Within LAK, F12 Mn1 Sb2 [P$\bar{1}$, #2] (remark: other calculations of this phase find no net moment) is found to have a total magnetic moment per formula unit of 5.00 μB.

Within r²SCAN+U+rVV10, Co1 I5 Rb3 [Pnma, #62] is found to have a net magnetic moment per f.u. of 0.00 Bohr magnetons.